First-principles data

* La3GaP4 in Cmc21: r²SCAN+rVV10 conventional cell volume 4138 Å³, number of formula units Z 20
* monoclinic Sr2Ba2AsSe2I in No. 10: PBEsol unit-cell volume (8 atoms) 277.5 Å³
* trigonal CaBa2S3 in No. 164: r²SCAN unit cell volume (6 atoms) 177.5 Å³
* monoclinic Sn2Mg2Rb3Cs in No. 6: PBEsol conventional cell volume 341.4 Å³, number of formula units Z 1
* rhombohedral RbCs4H5 in No. 166: r²SCAN+rVV10 unit cell volume (hexagonal axes) 902.1 Å³, number of formula units Z 3, volume per atom 30.07 Å³
* cubic Mn3MgTe4 in No. 215: r²SCAN (remark: not the ground state) unit cell volume 262.1 Å³, number of formula units Z 1
* monoclinic AlFeLa2O6 in No. 14: r²SCAN+U volume of the unit cell 231.6 Å³, number of formula units Z 2
* orthorhombic lithium metasilicate in No. 36: PET-OMATPES (a learned potential that was trained on r²SCAN), at its own relaxed structure and not DFT's volume of the conventional unit cell (Z = 4) 232.3 Å³, volume per atom 9.680 Å³
* TbCrC4 in Pbam: PBE unit cell volume 228.5 Å³, number of formula units Z 4
* cubic TaZnLaSrO6 in No. 216: PBE unit-cell volume 526.3 Å³, number of formula units Z 4, volume per atom 13.16 Å³
* trigonal Si3CGe2 in No. 156: SevenNet-l3i5 (machine-learned potential) conventional cell volume (Z = 1) 105.4 Å³, volume per atom 17.56 Å³
* orthorhombic Au2Rb3I in No. 71: r²SCAN+D3(BJ)-ATM+SOC unit cell volume (Z = 2) 526.5 Å³
* hexagonal lithium borocarbide in No. 187: LDA volume of the conventional unit cell (Z = 1) 21.99 Å³, volume per atom 7.330 Å³
* orthorhombic GaAlPSb in No. 26: HSE06 unit cell volume 195.9 Å³, number of formula units Z 2
* Zn4RhCu in I4/mmm: MACE-MPA-0 (machine-learned potential) unit-cell volume (Z = 2) 202.3 Å³
* C14 ZrAl2 in P63/mmc: PET-MAD-S 1.6 (machine-learned potential) cell volume V 209.1 Å³, number of formula units Z 4
* cubic Pb3SnSe4 in No. 221: PBEsol cell volume 223.0 Å³, number of atoms in the cell 8, volume per atom 27.88 Å³
* tetragonal Pt2TiZrSi2 in No. 115: LDA unit-cell volume (6 atoms) 103.6 Å³, volume per atom 17.27 Å³
* cubic Ag3LiO2 in No. 224: PBEsol unit cell volume (12 atoms) 169.1 Å³, volume per atom 14.09 Å³
* Cd4HgS5 in Imm2: WC cell volume V 501.8 Å³, number of formula units Z 2
* PdF2-type nickel fluoride in No. 205: r²SCAN+U unit cell volume 121.8 Å³, number of atoms in the cell 12
* orthorhombic Ti2WHfC4 in No. 47: optPBE-vdW cell volume V (Z = 1) 87.37 Å³
* TlLaSe2 in Fd-3m: r²SCAN+rVV10 unit-cell volume 2019 Å³, number of atoms in the cell 64
* rhombohedral Al3NiCo3 in No. 160: PBEsol volume of the unit cell (hexagonal axes) 251.9 Å³, number of atoms in the cell 21